Simulation summary

Q: What does r²SCAN+rVV10 give for PbTb2Se4 in P2/m (remark: 4f moments left out)?
A: The net moment is 0.0 μB/atom.

Task: estimate the r2SCAN meta-GGA result for the holmium zinc sulfide Ho2ZnS4 in Pnma, #62 (at T = 300 K).
Answer: lattice thermal conductivity (a) 3.2 W/(m K), lattice thermal conductivity (b) 4.7 W/(m K) and lattice thermal conductivity (c) 4.4 W/(m K)